DFT results

We ran DFT (r2SCAN) on Mg2Be2TiN4 (R-3m) and found that its volume of the conventional unit cell (hexagonal axes, 27 atoms) is 231.1 Å³.